crystal & symmetry & method & result \\
\hline
Cs$_{2}$LiPS$_{4}$ & Cmc2$_{1}$, #36 & r2SCAN meta-GGA & unit-cell volume (32 atoms) 938.9 Å³; volume per atom 29.34 Å³ \\
GeC7 & Cm & r2SCAN meta-GGA & unit-cell volume 115.0 Å³; number of formula units Z 2 \\
InHfSbS5 & Pnma & r2SCAN+rVV10 & unit-cell volume (Z = 4) 760.6 Å³ \\
AsNbO$_{4}$ & Pnna, #52 & SevenNet-0 (machine-learned potential) & unit-cell volume 342.9 Å³; number of atoms in the cell 24 \\
Al$_{6}$PAs$_{5}$ & Pm, #6 & GGA-PBEsol & unit-cell volume (12 atoms) 269.8 Å³ \\
Ge$_{2}$Ga$_{2}$Te$_{5}$ & P$\bar{3}$m1, #164 & rev-vdW-DF2 & unit-cell volume 244.4 Å³; number of formula units Z 1 \\
Ga$_{2}$AlAs$_{2}$Sb & Cm, #8 & GGA-PBE & unit-cell volume (12 atoms) 307.5 Å³; volume per atom 25.62 Å³ \\
BaZn$_{2}$P$_{2}$ & P$\bar{3}$m1, #164 & r2SCAN meta-GGA & unit-cell volume 110.4 Å³; number of formula units Z 1; volume per atom 22.08 Å³ \\
ordered In$_{0.5}$Ga$_{0.5}$N & P$\bar{4}$m2, #115 & GGA-PBE & unit-cell volume 55.32 Å³; number of atoms in the cell 4 \\
CuS (copper(II) sulfide) & P6$_{3}$mc, #186 & r2SCAN meta-GGA & unit-cell volume (16 atoms) 275.9 Å³ \\
LuInOSe$_{2}$ & P4/nmm, #129 & HSE06 hybrid DFT & unit-cell volume (10 atoms) 207.1 Å³; volume per atom 20.71 Å³ \\
Mg$_{4}$FeO$_{5}$ & Cm, #8 & r2SCAN+U & unit-cell volume (Z = 4) 380.0 Å³ \\
NbTiMo2 & Cmmm & GGA-PBE & unit-cell volume 131.5 Å³; number of atoms in the cell 8; volume per atom 16.44 Å³ \\
Na$_{3}$TcO$_{4}$ & Pmn2$_{1}$, #31 & r2SCAN meta-GGA & unit-cell volume (16 atoms) 228.3 Å³ \\
InGaNAs & R3m, #160 & HSE06 hybrid DFT & unit-cell volume (hexagonal axes, 24 atoms) 457.0 Å³ \\
Ti3CN2 & Immm & r2SCAN meta-GGA & unit-cell volume (Z = 2) 116.2 Å³ \\
Mg$_{5}$Sn$_{3}$Ge$_{2}$P$_{10}$ & Pna2$_{1}$, #33 & r2SCAN meta-GGA & unit-cell volume 1908 Å³; number of formula units Z 4 \\
Zr$_{3}$HfO$_{8}$ & P4/mmm, #123 & PET-OMAD-S+D3(BJ) (machine-learned potential) & unit-cell volume 127.1 Å³; number of formula units Z 1 \\
rock-salt lanthanum monoselenide & Fm$\bar{3}$m, #225 & GGA-PBEsol & unit-cell volume 218.1 Å³; number of atoms in the cell 8 \\
NiPdAs & Pnma, #62 & r2SCAN meta-GGA & unit-cell volume (Z = 4) 169.2 Å³ \\
Zr4Al & I4/m & r2SCAN meta-GGA & unit-cell volume (Z = 2) 216.8 Å³ \\
L12 AuAg$_{3}$ & Pm$\bar{3}$m, #221 & DFT-LDA & unit-cell volume 64.76 Å³; number of formula units Z 1 \\
Pb2SnSTeSe & Cmcm & r2SCAN meta-GGA & unit-cell volume (24 atoms) 721.4 Å³ \\
Zr$_{5}$TiBSb$_{2}$ & Amm2, #38 & PET-OMat-S (machine-learned potential) & unit-cell volume (18 atoms) 361.5 Å³; volume per atom 20.08 Å³ \\
BaTaNb$_{3}$O$_{6}$ & I4/mmm, #139 & SevenNet-l3i5 (machine-learned potential) & unit-cell volume (44 atoms) 597.4 Å³; volume per atom 13.58 Å³ \\
Cd$_{2}$Al & Immm, #71 & WC & unit-cell volume (6 atoms) 117.1 Å³ \\
wurtzite gallium antimonide & - & vdW-DF-C09 & unit-cell volume 117.4 Å³; number of atoms in the cell 4 \\
Ta$_{2}$V$_{3}$Mn & R$\bar{3}$m, #166 & r2SCAN+rVV10 & unit-cell volume (hexagonal axes) 257.6 Å³; number of formula units Z 3 \\
RuCoNiSi$_{6}$ & Imm2, #44 & GGA-PBEsol & unit-cell volume 240.6 Å³; number of formula units Z 2; volume per atom 13.37 Å³ \\
NiCu2Si & I-4m2 & PET-OMat-S (machine-learned potential) & unit-cell volume (8 atoms) 91.61 Å³ \\
WMoSi$_{4}$ & Cmmm, #65 & PET-OMat-S (machine-learned potential) & unit-cell volume 163.5 Å³; number of formula units Z 2 \\
Na$_{2}$AuSb & Cmcm, #63 & r2SCAN meta-GGA & unit-cell volume (16 atoms) 411.0 Å³ \\